{"formula": "BaSrCo4P8", "sg": "P4/mmm", "case": "+3% biaxial strain in the (001) plane", "xc": "SevenNet-l3i5 (machine-learned potential)", "strain energy [meV per atom]": 15.51, "average in-plane normal stress (+ tensile, − compressive) [GPa]": 4.743}
{"formula": "BeCdSn2SbAs3", "sg": "No. 8", "case": "(001)-plane biaxial strain: -3.6%, cell clamped out of plane", "xc": "SevenNet-0 (machine-learned potential)", "strain energy [meV per atom]": 25.37, "average in-plane normal stress (+ tensile, − compressive) [GPa]": -4.388}
{"formula": "GaGeP", "sg": "No. 156", "case": "+3% [0001]/[11-20] shear strain", "xc": "Hartree-Fock+SOC", "strain energy [meV per atom]": 3.823, "σ_shear [GPa]": 1.841}
{"formula": "Li3Sc3Ag3Al2Ga", "sg": "No. 44", "case": "biaxially strained by -1% in the (001) plane", "xc": "DFT (PBEsol)", "strain energy [meV per atom]": 1.164, "average in-plane normal stress (+ tensile, − compressive) [GPa]": -1.149}
{"formula": "ordered Sn0.4Si0.2Ge0.4", "sg": "No. 160", "case": "biaxially strained by +2.4% in the (0001) plane", "xc": "GFN1-xTB (tight binding)", "strain energy [meV per atom]": 8.244, "average in-plane normal stress (+ tensile, − compressive) [GPa]": 1.913}
{"formula": "Hf3N4 (hafnium(IV) nitride)", "sg": "No. 12", "case": "biaxially strained by -0.75% in the (001) plane", "xc": "DFT (r2SCAN)", "strain energy [meV per atom]": 1.962, "average in-plane normal stress (+ tensile, − compressive) [GPa]": -3.228}
{"formula": "ordered Ta0.25Nb0.75P2", "sg": "No. 1", "case": "biaxially strained by +3.6% in the (001) plane", "xc": "PET-OMAD-S+D3(BJ) (machine-learned potential)", "strain energy [meV per atom]": 33.33, "average in-plane normal stress (+ tensile, − compressive) [GPa]": 9.537}
{"formula": "Zr2InN", "sg": "P63/mmc", "case": "+1.6% biaxial strain in the (0001) plane", "xc": "DFT (PBEsol)", "remark": "doubtful", "strain energy [meV per atom]": 6.178}
{"formula": "Al5BNP3As2", "sg": "Pm", "case": "-1% biaxial strain in the (100) plane", "xc": "DFT (r2SCAN)", "strain energy [meV per atom]": 2.328, "average in-plane normal stress (+ tensile, − compressive) [GPa]": -2.094}
{"formula": "InBi", "sg": "P4/nmm", "case": "+1.6% biaxial strain in the (110) plane", "xc": "PET-MAD-S 1.6 (machine-learned potential)", "remark": "doubtful: it relaxed to a cell whose proportions differ from the given one's by over 8%", "strain energy [meV per atom]": 1.284, "average in-plane normal stress (+ tensile, − compressive) [GPa]": 0.424}
{"formula": "Na2LaScSeS3", "sg": "No. 6", "case": "biaxially strained by +2% in the (010) plane", "xc": "PET-OMat-S (machine-learned potential)", "strain energy [meV per atom]": 4.873, "average in-plane normal stress (+ tensile, − compressive) [GPa]": 1.598}
{"formula": "Ba2LaNbO6", "sg": "C2/m", "case": "+1% uniaxial strain along [100]", "xc": "DFT (PBEsol)", "strain energy [meV per atom]": 0.744, "uniaxial stress (tension positive) [GPa]": 1.498}
{"formula": "Pt3S2Te2Se2", "case": "sheet, +1% biaxial strain in its plane", "xc": "DFT (r2SCAN)", "strain energy [meV per atom]": 2.430, "average in-plane stress (tensile positive) [N/m]": 0.992}
{"formula": "Sc8Zr2ZnHg", "sg": "No. 139", "case": "uniaxially strained by -2% along [110]", "xc": "PET-OMAD-S (machine-learned potential)", "strain energy [meV per atom]": 1.840, "uniaxial stress (tension positive) [GPa]": -1.330}
{"formula": "moganite (silica)", "sg": "No. 15", "case": "(010)-plane biaxial strain: +1.5%, cell clamped out of plane", "xc": "r²SCAN+D3(BJ)-ATM", "strain energy [meV per atom]": 1.702, "average in-plane normal stress (+ tensile, − compressive) [GPa]": 1.432}
{"formula": "AgTaO3 (silver tantalate)", "sg": "No. 12", "case": "biaxially strained by +1.6% in the (010) plane", "xc": "DFT (r2SCAN)", "strain energy [meV per atom]": 4.227, "average in-plane normal stress (+ tensile, − compressive) [GPa]": 2.921}
{"formula": "ordered In0.25Ga0.75As", "sg": "No. 25", "case": "biaxially strained by +1% in the (010) plane", "xc": "r²SCAN+D4", "strain energy [meV per atom]": 2.193, "average in-plane normal stress (+ tensile, − compressive) [GPa]": 1.457}
{"formula": "Zn2Hg2SeTe3", "sg": "No. 156", "case": "biaxially strained by -2.4% in the (10-10) plane", "xc": "WC", "strain energy [meV per atom]": 8.672, "average in-plane normal stress (+ tensile, − compressive) [GPa]": -1.854}
{"formula": "red lead (Pb3O4)", "case": "(100)-plane biaxial strain: +2%, cell clamped out of plane", "xc": "SevenNet-0 (machine-learned potential)", "strain energy [meV per atom]": 3.897, "average in-plane normal stress (+ tensile, − compressive) [GPa]": 1.533}
{"formula": "AgAlTe2 (silver aluminum telluride)", "sg": "No. 122", "case": "biaxially strained by +1.6% in the (110) plane", "xc": "MACE-MPA-0+D3(BJ) (machine-learned potential)", "strain energy [meV per atom]": 3.259, "average in-plane normal stress (+ tensile, − compressive) [GPa]": 1.077}
{"formula": "Ga4Al2PSb5", "sg": "No. 146", "case": "biaxially strained by -1.5% in the (10-10) plane", "xc": "SevenNet-0 (machine-learned potential)", "strain energy [meV per atom]": 2.794, "average in-plane normal stress (+ tensile, − compressive) [GPa]": -1.046}
{"formula": "Ba2In2O5", "sg": "Ima2", "case": "+1% uniaxial strain along [010]", "xc": "DFT (PBEsol)", "strain energy [meV per atom]": 0.442, "uniaxial stress (tension positive) [GPa]": 0.936}
{"formula": "vacancy-ordered double perovskite Rb2SeBr6", "case": "uniaxially strained by -1.2% along [111]", "xc": "DFT (r2SCAN)", "strain energy [meV per atom]": 0.411, "uniaxial stress (tension positive) [GPa]": -0.299}
{"formula": "Sc2MoAl2Ga", "sg": "C2/m", "case": "+3.6% shear strain between [010] and [100]", "xc": "PET-OMAD-S (machine-learned potential)", "strain energy [meV per atom]": 4.871, "σ_shear [GPa]": 2.544}
{"formula": "wurtzite-stannite copper zinc silicon selenide", "case": "biaxially strained by +1% in the (010) plane", "xc": "SevenNet-0 (machine-learned potential)", "strain energy [meV per atom]": 1.153, "average in-plane normal stress (+ tensile, − compressive) [GPa]": 0.851}
{"formula": "TiWRu3Co3", "sg": "No. 115", "case": "biaxially strained by +1% in the (100) plane", "xc": "MACE-MPA-0 (machine-learned potential)", "strain energy [meV per atom]": 2.390, "average in-plane normal stress (+ tensile, − compressive) [GPa]": 2.864}
{"formula": "Cd2Sn2As2BiSb", "sg": "C2", "case": "-1.2% uniaxial strain along [100]", "xc": "SevenNet-l3i5+D3(BJ) (machine-learned potential)", "strain energy [meV per atom]": 0.378, "uniaxial stress (tension positive) [GPa]": -0.317}
{"formula": "Ga7P4Sb3", "sg": "No. 160", "case": "biaxially strained by +1.5% in the (11-20) plane", "xc": "DFT (r2SCAN)", "strain energy [meV per atom]": 4.520, "average in-plane normal stress (+ tensile, − compressive) [GPa]": 2.153}
{"formula": "BaAgBi", "sg": "P63/mmc", "case": "-1.5% biaxial strain in the (11-20) plane", "xc": "DFT (PBEsol)", "strain energy [meV per atom]": 3.489, "average in-plane normal stress (+ tensile, − compressive) [GPa]": -1.146}
{"formula": "Ga2AlBP4", "sg": "No. 38", "case": "uniaxially strained by -1.5% along [010]", "xc": "DFT (r2SCAN)", "strain energy [meV per atom]": 2.319, "uniaxial stress (tension positive) [GPa]": -2.758}
{"formula": "cubic VFeSb", "case": "uniaxially strained by +1% along [001]", "xc": "DFT (r2SCAN)", "strain energy [meV per atom]": 1.238, "uniaxial stress (tension positive) [GPa]": 2.513}
{"formula": "ordered Sn0.5Ge2.5N4", "sg": "No. 216", "case": "biaxially strained by +1.6% in the (001) plane", "xc": "r²SCAN+SOC", "strain energy [meV per atom]": 5.611, "average in-plane normal stress (+ tensile, − compressive) [GPa]": 5.243}